Simulation summary

r2SCAN meta-GGA predicts that AlTaTiC [P6$_3$mc, No. 186] has an avg. Im ε$_{inter}$ for λ from 800 to 2500 nm of 25.
r2SCAN meta-GGA gives Y2AgSi2 [P4/mbm] an avg. Im ε$_{inter}$ for λ from 800 to 2500 nm of 23.